Simulation summary

Crystal & Symmetry & Functional & Ratio of upper to lower edge energy of the lowest-energy phonon gap with the r2SCAN meta-GGA (taken as 1 if gapless) & Phonon zero-point energy computed with the r2SCAN functional [meV/atom] & S$_{vib}$(298 K, r2SCAN) [J/(mol K)] \\
\hline
Y$_3$Ag$_4$Ge$_4$ & Immm & r2SCAN+rVV10, harmonic & 1.04 & 24.9 & 425 \\